Calculated properties

scandium niobate (110) on top of rhombohedral germanium telluride (11-20) / r2SCAN+rVV10 with HSE06 band edges / valence-band edge of ScNbO4 above that of GeTe: -4.00 eV / conduction-band edge of ScNbO4 above that of GeTe: 0.43 eV